DFT results

Experiment gives FePSe (P21/c) a density of 6.2 g/cm³ (arsenopyrite type, 298 K, X-ray density). Calculations on FePSe (P21/c) with r2SCAN yield a shear modulus of 127 GPa, a Young's modulus of 297 GPa, a ν of 0.17, a crystal density of 6.36 g/cc, an incompressibility K of 149 GPa and a universal anisotropy of 0.31.
Calculations on Ba2Ca2BiAsO (I4mm) (at 300 K) with r2SCAN+rVV10 yield an intragranular κ_lat along the a axis (grain size 100 nm) of 2.4 W/(m·K), a phonon thermal conductivity in the b direction inside one 100 nm grain of 2.4 W/(m·K) and a phonon thermal conductivity in the c direction inside one 100 nm grain of 0.72 W/(m·K).
With HSE06, we obtain for the Sn3Ba4O10 (100) surface (I4/mmm) (Sn3Ba4O10-terminated, with Sn3Ba4O10 beneath, from the bulk band edges) a surface electron affinity of 2.43 eV.
With r2SCAN, we obtain for CdSb (cadmium antimonide) (Pbca) a G_iso of 21.7 GPa, an E_iso of 56.1 GPa, a ν (polycrystalline) of 0.296, an elastic stiffness c11 of 68.2 GPa, an elastic stiffness c13 of 29.6 GPa and an elastic stiffness c33 of 74.3 GPa.
With r2SCAN+rVV10, we obtain for TlBiSe2 (thallium bismuth selenide) (R-3m) an effective hole mass parallel to the ab plane of 0.17 m0 and a mh* (∥ c) of 0.19 m0.
With r2SCAN+rVV10 with HSE06 band edges, we obtain for interstitial H in SnTe (Pnma) (in the growth that favours it most) (remark: further charges may be stable) a ΔHf (EF = E_VBM + Eg/2) of 1.65 eV.
Calculations on BaLuGe4N7 (P63mc) with r2SCAN yield an n-type DOS effective mass of 0.26 m0, an effective density of states in the conduction band at 300 K of 3.3e+18 per cm³, an energy difference between the first and second conduction bands of 0.63 eV, an effective mass of a hole (m*h) of 2.4 m0, a mdh* of 8.0 m0 and an effective density of states for holes at T = 300 K of 5.7e+20 per cm³.
With r2SCAN, we obtain for Al3CuPdNiY3 (P-6) a ΔEf of -0.67 eV/atom.
Calculations on RhMgSi2 (Cmcm) with r2SCAN yield an average Bader volume of Mg of 5.7 Å^3, an average Bader volume of Rh of 21.7 Å^3 and an average Bader volume of Si of 16.5 Å^3.
With r2SCAN+U shifted to the HSE06 gap, we obtain for AlTaW2O8 (P2/c) a refractive index along the b axis at 589 nm of 2.54, a 589 nm refractive index along an indicatrix axis inclined at 41° to a of 2.57 and a refractive index at 589 nm at 11° to the c axis of 2.64.
Calculations on a LaCd(110)/Bi2In4S9(001) stack with r2SCAN+rVV10 yield a shortest interatomic distance across the interface of 2.54 Å and an interface dipole barrier of -1.29 eV.
Calculations on Al4Ti2Zr (I4/mmm) with optB88-vdW yield a cell volume per atom of 17.3 Å³/atom.
Calculations on Mn3S2Te (P63mc) with r2SCAN yield a largest atomic spin magnetic moment of 4.503 Bohr magnetons.
Calculations on Al3VTi4 (Pmma) with r2SCAN yield a net spin moment of 0.00 μB per atom.
Calculations on Pt2Pd3Sr (P6/mmm) with r2SCAN yield a L* of 83, a colour parameter a* of -3, a b* (CIELAB color) of 3 and a C*ab of 4.
As measured, YbSe (Fm-3m) has a formation enthalpy of -443.9 kJ/mol, or -2.3 eV/atom (298 K, mean of second and third law, EuSe thermal functions used, Knudsen weight loss). Calculations on rock-salt ytterbium monoselenide with LAK yield a ΔEf of -2.12 eV/atom.
Calculations on Y2Ge2O7 (yttrium pyrogermanate) (P-1) with r2SCAN yield an energy above hull (E_hull) of 31 meV per atom, a cohesive energy per atom of 6.08 eV/atom and a crystal density of 5.15 g/cc.
With r2SCAN, we obtain for BiLu2O2 (I4/mmm) a k at 589 nm of 0.362, an optical constant n at 193 nm of 1.383 and a k at 193 nm of 1.732.
Calculations on Np2URb3Se6 (C2/m) with r2SCAN+rVV10 yield an average Bader volume of Rb of 28.6 Å^3, an average Bader volume of U of 22.9 Å^3, an average Bader volume of Np of 22.6 Å^3 and an average Bader volume of Se of 38.3 Å^3.
Calculations on the MoNb7 (100) surface (I4/mmm) (9.2 Å film) with HSE06 yield a density of states within about 0.2 eV of the Fermi energy of 0.901 states/eV per atom.
Calculations on Pt14VTi (P4/mmm) with r2SCAN yield a total DOS at the Fermi energy calculated with SOC of 1.07 per eV per atom and an E_coh (SOC) of 5.46 eV/atom.
Calculations on L12 ZrPt3 (Pm-3m) (-0.75% biaxial strain in the (001) plane) with EAM (force field) yield a lowest optical-branch frequency at the BZ center (negative for an imaginary mode) of 66.67 cm^-1.
Calculations on ScNa3Sb2Te6 (C2/m) with r2SCAN+rVV10 yield a ΔE(VB1–VB2) of 0.67 eV.
With r2SCAN, we obtain for Cu4CaSi3 (P4/mmm) a ρλ product along the least favorable axis of 12.5 ×10⁻¹⁶ Ω m².